- kesterite Cu2ZnSnSe4 in I-4, Mg_Sn defect, 1/5 substitution: r2SCAN computed max. energy gap near EF 0.228 eV, computed E_LUMO − E_HOMO 0.000 eV [observed: undoped Cu2ZnSnSe4 (I-4): band gap 1.0 eV (direct)]
- tetragonal RaEuFe2O5 in I4/mmm: r2SCAN+U computed band-gap energy (incl. SOC) 0.00 eV
- rhombohedral Bi2Sb2S3 in R-3m: optB86b-vdW enthalpy of formation -0.28 eV per atom
- triclinic CsCrSe3 in P-1: r2SCAN+rVV10 shifted to the HSE06 gap n at 589 nm along the indicatrix axis 23° from the crystallographic c axis 2.11, n(589 nm) at 42° from the a axis 2.75, refractive index n for 589 nm light polarised nearly perpendicular to (010) 3.07
- film of AlInN2(010) [wurtzite (10-10)] on CaTe(100): r2SCAN+rVV10 separation work 0.851 J/m2, shortest nearest-neighbour distance across the interface 2.38 Å, dipole-induced potential shift at the interface 0.594 eV
- La4SiPBr2 in P2/m: r2SCAN+rVV10 unscreened Drude ħω_p 3.29 eV, lowest principal unscreened plasma frequency 2.24 eV, lowest plasmon energy 10.31 eV, absorptance averaged over the solar spectrum in the opaque limit 58 %, T_lum (film thickness 10 nm) 62 %, width of the photon-energy range with hyperbolic dispersion 0.24 eV
- orthorhombic ScAgGe in Pnma: r2SCAN real part ε1 of the complex permittivity for 633 nm light 5.6, imaginary part of the dielectric function at 633 nm 28
- tetragonal W2SnP in P4mm: PBEsol+SOC D(E) averaged from about 0.2 eV below to about 0.2 eV above EF 0.562 states/eV per atom, average Fermi velocity 3.550 10⁵ m/s
- monolayer antimonene on PtTe: r2SCAN+rVV10 unrelaxed work of separation W_sep 0.400 J/m2, interlayer spacing at the contact 3.119 Å, contact work function 4.763 eV, vacuum level with the sheet relative to that without it -0.225 eV
- tetragonal Pt4Si in I4/m: PBEsol D(E) averaged from about 0.2 eV below to about 0.2 eV above EF 0.828 states/eV per atom, stiffness matrix element C11 318.3 GPa, stiffness matrix element C12 258.4 GPa, stiffness matrix element C13 165.0 GPa, stiffness matrix element C33 262.6 GPa, stiffness matrix element C44 11.62 GPa
- rhombohedral Hf3Ru4Al in R-3m: HSE06 enthalpy of formation -1.00 eV per atom
- tetragonal Ti5VZn4 in P4/mmm: r2SCAN stiffness coefficient c11 156 GPa, stiffness coefficient c12 111 GPa, stiffness coefficient c13 106 GPa, stiffness coefficient c33 160 GPa, stiffness coefficient c44 102 GPa, stiffness coefficient c66 92.5 GPa
- monoclinic LaMoO5 in P21/c, p-type carriers: r2SCAN+SOC (remark: The holes are so heavy that they may hop rather than move in bands, which the calculation assumes) thermopower at 600 K for a doping level of 1e+18 cm⁻³ 782 μV/K, thermopower at 600 K for a doping level of 1e+19 cm⁻³ 584 μV/K, thermopower at 600 K for a doping level of 1e+20 cm⁻³ 385 μV/K, thermopower at 600 K for a doping level of 1e+21 cm⁻³ 177 μV/K
- Mg2MnSe3 in Cm, neutral Mg vacancy, 30-atom cell, from the pure elements: r2SCAN (remark: not the ground state) defect formation enthalpy ΔHf 4.75 eV
- monoclinic Sn2Si5C in Cm, (010) surface, 9.6-Å-thick slab: r2SCAN E_surf 1.23 J/m2
- CuInAlTe4 in P4/nmm: r2SCAN+rVV10 volume 26.9 Å^3/atom